{"compound": "Al1 O5 Ru1 Sr1", "space_group": "C2/c, monoclinic", "method": "DFT (r2SCAN)", "58.4 nm reflectivity calculated with time-dependent DFT [%]": 5.9, "30.4 nm reflectivity calculated with time-dependent DFT [%]": 1.24, "TD-DFT optical penetration depth δ_p at λ = 58.4 nm [nm]": 9.3, "TD-DFT optical penetration depth δ_p at λ = 30.4 nm [nm]": 18.1}